Computed values

According to r²SCAN, BFeSi (#12) has an elastic tensor component C44 of 161 GPa, an elastic tensor component C55 of 174 GPa, an elastic tensor component C66 of 188 GPa, an elastic tensor component C15 of 44.3 GPa, an elastic tensor component C25 of -42.0 GPa and an elastic tensor component C35 of 50.0 GPa. According to r2SCAN+U, AgMoO₈S₂ (#12) has an elastic tensor component C11 of 71.5 GPa, an elastic tensor component C12 of 36.8 GPa, an elastic tensor component C13 of 25.1 GPa, an elastic tensor component C22 of 139 GPa, an elastic tensor component C23 of 54.1 GPa and an elastic tensor component C33 of 64.2 GPa. According to r²SCAN, FeP₃ (#2) has an elastic tensor component C24 of -15.6 GPa, an elastic tensor component C25 of 4.1 GPa, an elastic tensor component C26 of -35.9 GPa, an elastic tensor component C34 of -0.1 GPa, an elastic tensor component C35 of -20.6 GPa and an elastic tensor component C36 of -0.8 GPa. According to r²SCAN, AgAl₂Y₄Zn (#166) has an elastic tensor component C11 of 130 GPa, an elastic tensor component C12 of 40.3 GPa, an elastic tensor component C13 of 31.4 GPa, an elastic tensor component C33 of 141 GPa, an elastic tensor component C44 of 34.8 GPa and an elastic tensor component C14 of -13.5 GPa. According to r²SCAN, La3ZnGe3 (Imm2) has an elastic tensor component C11 of 135 GPa, an elastic tensor component C12 of 47.1 GPa, an elastic tensor component C13 of 30.4 GPa, an elastic tensor component C22 of 111 GPa, an elastic tensor component C23 of 39.6 GPa and an elastic tensor component C33 of 136 GPa. According to r2SCAN+rVV10, MgTe₃Zn₂ (#9) has an elastic tensor component C46 of -6.9 GPa. According to r2SCAN+rVV10, FePdSe₄ (#12) has an elastic tensor component C46 of -6.3 GPa. According to r²SCAN, NaGdO2 (I41/amd) has an elastic tensor component C11 of 220 GPa, an elastic tensor component C12 of 94.0 GPa, an elastic tensor component C13 of 65.8 GPa, an elastic tensor component C33 of 97.9 GPa, an elastic tensor component C44 of 58.3 GPa and an elastic tensor component C66 of 70.9 GPa. According to r²SCAN, Ag₃Ca₆Si₅ (#8) has an elastic tensor component C46 of 0.8 GPa. According to r2SCAN+rVV10, Nb₂Se₆V (#2) has an elastic tensor component C44 of 24.4 GPa, an elastic tensor component C55 of 35.1 GPa, an elastic tensor component C66 of 18.0 GPa, an elastic tensor component C14 of -0.5 GPa, an elastic tensor component C15 of 2.8 GPa and an elastic tensor component C16 of -1.9 GPa. According to r2SCAN+rVV10, Sr3Au4Sb2 (C2/m) has an elastic tensor component C11 of 89.2 GPa, an elastic tensor component C12 of 51.4 GPa, an elastic tensor component C13 of 36.8 GPa, an elastic tensor component C22 of 129 GPa, an elastic tensor component C23 of 51.3 GPa and an elastic tensor component C33 of 87.1 GPa. According to r²SCAN, Co₆HfSi₆ (#191) has an elastic tensor component C11 of 390 GPa, an elastic tensor component C12 of 103 GPa, an elastic tensor component C13 of 127 GPa, an elastic tensor component C33 of 530 GPa and an elastic tensor component C44 of 129 GPa. According to r²SCAN, Sc2Ge2O7 (Fd-3m) has an elastic tensor component C11 of 466 GPa, an elastic tensor component C12 of 119 GPa and an elastic tensor component C44 of 117 GPa. At the r2SCAN+rVV10 level, Y5Se6 (C2/m) shows an elastic tensor component C44 of 58.9 GPa, an elastic tensor component C55 of 59.5 GPa, an elastic tensor component C66 of 43.5 GPa, an elastic tensor component C15 of -23.9 GPa, an elastic tensor component C25 of 21.8 GPa and an elastic tensor component C35 of -0.9 GPa. At the r²SCAN level, Ba₂InO₆Os (#225) shows an elastic tensor component C11 of 286 GPa, an elastic tensor component C12 of 98.2 GPa and an elastic tensor component C44 of 82.2 GPa. According to r²SCAN, Mg₈Pd₄Y (#139) has an elastic tensor component C11 of 139 GPa, an elastic tensor component C12 of 45.0 GPa, an elastic tensor component C13 of 33.0 GPa, an elastic tensor component C33 of 169 GPa, an elastic tensor component C44 of 21.4 GPa and an elastic tensor component C66 of 22.1 GPa.